Simulation summary

compound  symmetry  system  method  remark  result
YAuTe$_{2}$  R3m  -  vdW-DF-C09  -  lowest zone-center optical phonon frequency (negative if imaginary) 21.60 1/cm
Co$_{6}$Sc$_{2}$B  I4/mmm  -  r2SCAN  -  volume per atom 11.8 Å^3/atom
Er$_{2}$OS$_{2}$  P2$_{1}$/c  -  r2SCAN  4f levels left out  E$_{hull}$ 16 meV/atom; D$_{calc}$ 7.39 g cm⁻³
R-3c Cr2O3(10-11) on R-3m KNdTe2(10-14)  -  -  r2SCAN+rVV10  -  work of separation W$_{sep}$ 1.12 J/m²; minimum atom–atom distance between film and substrate 2.19 Å; interfacial dipole shift 0.462 eV
MgZn7Se8  F-43m  Ti on Mg's site  DD-RSH-CAM  further charges may be stable  PL band maximum ħω_max for radiative capture of a VBM hole in charge state 0 1.31 eV
film of CaFe2O4-type SrY$_{2}$O$_{4}$(001) on cubic BaTe(100)  -  -  r2SCAN+rVV10  -  work of separation W$_{sep}$ 0.70 J/m²; minimum atom–atom distance between film and substrate 2.70 Å; interfacial dipole shift -0.52 eV
PtCo$_{2}$Ti$_{2}$  P4/mbm  -  r2SCAN  -  titanium electric field gradient (V$_{zz}$) 2.27 ×10²¹ V/m²; titanium electric field gradient (EFG) asymmetry parameter 0.07; absolute value of eQV_zz/h at the titanium nucleus 13.6 MHz; highest-frequency Ti NQR line 2.91 MHz; cobalt electric field gradient (V$_{zz}$) 2.12 ×10²¹ V/m²; cobalt electric field gradient (EFG) asymmetry parameter 0.02
ordered In$_{0.5}$Ga$_{0.125}$Al$_{0.375}$Sb  Fmm2  neutral antisite Al on the In sublattice (Al$_{\mathrm{In}}$), supercell size: 32 atoms  HSE06  -  computed largest eigenvalue gap in the neighborhood of the Fermi level 0.963 eV; computed E$_{gap}$ (HOMO-LUMO) 0.963 eV
Bi$_{2}$SnIn$_{8}$  Immm  -  r2SCAN  -  interband part of Im ε(ω) at a photon energy of 3 eV 8.4; interband part of Im ε(ω) at a photon energy of 5 eV 2.2
cubic Sc2O3  Ia-3  F on O's site next to a vacancy of O  r2SCAN  -  metastable transition level ε(−2/−3) measured from the VBM 4.74 eV
Mg2HfO4  C2/m  interstitial Hf  DD-RSH-CAM  -  transition level ε(+4/+3) measured from the VBM 5.10 eV; transition level ε(+4/+3) measured down from the CBM 2.34 eV; transition level ε(+3/+2) measured from the VBM 6.01 eV; transition level ε(+3/+2) measured down from the CBM 1.43 eV
amorphous Sb42Ge25Te33  -  -  r2SCAN with HSE06's shift  a learned potential made the glass; this method failed a lab check: Tauc gap, between like materials  computed E$_{g}$ (Tauc) 0.323 eV
ordered Sc$_{0.25}$Al$_{0.75}$N  Amm2  -  HSE06  -  computed E$_{g}$ 4.12 eV
Fe$_{5}$B$_{3}$(110) surface  I4/mcm  terminated by half a plane of B over Fe$_{4}$B$_{2}$  r2SCAN  -  E$_{vac}$ − E$_{F}$ 4.80 eV
ZnMnP2O7  P21/c  at 300 K  r2SCAN+U  -  a-axis κ$_{ph}$ within one 100 nm crystallite 2.5 W/(m K); b-axis κ$_{ph}$ within one 100 nm crystallite 2.3 W/(m K); κ$_{L}$ along c in a single 100 nm grain 2.3 W/(m K)
Al$_{7}$Ru  P2/m  -  HSE06  -  lowest zone-center optical phonon frequency (negative if imaginary) 99.72 1/cm
Ag$_{3}$MnNO$_{3}$F$_{6}$  P1  -  HSE06  -  computed E$_{g}$ 3.11 eV
ZrI$_{2}$Cl  Ama2  -  optPBE-vdW  doubtful  electronic DOS in a window of about ±0.4 eV centered on the Fermi energy 0.630 states/eV per atom
Al$_{4}$Fe$_{7}$Cr  P$\bar{3}$m1  -  r2SCAN  -  N_3d(E$_{F}$) of Cr in states/(eV·Cr atom) 0.90; N_3d(E$_{F}$) of Fe in states/(eV·Fe atom) 0.56; N_3p(E$_{F}$) of Al in states/(eV·Al atom) 0.16
MoV$_{4}$Ti  F$\bar{4}$3m  -  r2SCAN  -  ε′(633 nm) 0.24; dielectric loss factor ε″ at 633 nm wavelength 47
Ru$_{3}$Sc$_{2}$Ta  P4/mmm  fixed TaTi$_{2}$Ru$_{3}$ cell  HSE06  -  lowest zone-center optical phonon frequency (negative if imaginary) 102.9 1/cm
BiCoS  Pmn2$_{1}$  biaxial ε$_{∥}$ = +1.5%, (010) plane  r2SCAN-L  -  electronic DOS in a window of about ±0.2 eV centered on the Fermi energy 0.319 states/eV per atom; elastic strain energy 3.880 meV/atom; ⟨σ$_{∥}$⟩ (tension positive) 2.505 GPa
ZnMg$_{2}$O$_{3}$  Cmc2$_{1}$  Li substitutional on Mg (Li$_{\mathrm{Mg}}$)  r2SCAN with HSE06 band edges  further charges may be stable  zero-phonon line for electron capture in charge state 0 2.78 eV; lattice relaxation energy for electron capture by the 0 charge state 0.90 eV; average phonon energy ⟨ħω⟩ for electron trapping at a defect of charge 0 55 meV; HR factor S, lower limit (e⁻ capture, charge state 0) 16.2; classical barrier height E$_{b}$ for radiationless electron capture at defect charge 0 0.98 eV; peak photon energy emitted if electron capture by the 0 charge state is radiative 1.88 eV
BiCuSr(11$\bar{2}$0) surface  R3m  6.9 Å thin film  PBEsol  -  surface ionisation energy 3.28 eV